First-principles data

Calculations on BeCdGeS2O2 [C2, #5] with MACE-MPA-0+D3(BJ) (machine-learned potential) yield a unit-cell volume (14 atoms) of 217.9 Å³ and a volume per atom of 15.57 Å³.
Calculations on AgSbCl<sub>6</sub> [C2/m, No. 12] with r2SCAN+rVV10 yield a unit-cell volume (16 atoms) of 409.4 Å³.
With rev-vdW-DF2, we obtain for Sn<sub>4</sub>S<sub>3</sub>SeTe<sub>4</sub> [P3m1, No. 156] a unit-cell volume of 328.9 Å³ and a number of formula units Z of 1.
With GGA-PBEsol, we obtain for hcp tantalum metal a unit-cell volume (2 atoms) of 36.27 Å³.
Calculations on the In-Sn compound InSn [P-1, No. 2] with WC yield a unit-cell volume (2 atoms) of 53.52 Å³.
With HSE, we obtain for D019 Mg<sub>3</sub>Y a unit-cell volume of 201.4 Å³ and a number of atoms in the cell of 8.
Calculations on La<sub>2</sub>Ni<sub>3</sub>Ge (lanthanum nickel germanide) [P-6m2, No. 187] with MS0 yield a unit-cell volume of 117.7 Å³ and a number of atoms in the cell of 6.
With r2SCAN+rVV10, we obtain for Tl2ICl [R-3m] a unit-cell volume (hexagonal axes) of 438.1 Å³ and a number of atoms in the cell of 12.
Calculations on Co<sub>3</sub>Rh<sub>3</sub>Ir<sub>3</sub>V<sub>2</sub>Ta [P-1, No. 2] with BLYP yield a unit-cell volume (Z = 1) of 167.3 Å³.
With SevenNet-0 (machine-learned potential), we obtain for LaYAl<sub>2</sub>O<sub>6</sub> (lanthanum yttrium aluminum oxide) [Imm2, No. 44] a unit-cell volume (20 atoms) of 216.3 Å³.
With r²SCAN, we obtain for C15 Mg2La [Fd-3m] a unit-cell volume (Z = 8) of 677.6 Å³.
With r2SCAN+rVV10, we obtain for the Sr-Rh-Zn compound SrRh<sub>3</sub>Zn<sub>2</sub> [P6/mmm, No. 191] a unit-cell volume of 103.0 Å³ and a number of atoms in the cell of 6.